monoclinic Sr<sub>2</sub>Nb<sub>2</sub>O<sub>7</sub> (strontium pyroniobate) (C2/m)
functional: GGA-PBEsol
unit cell volume (22 atoms): 387.5 Å³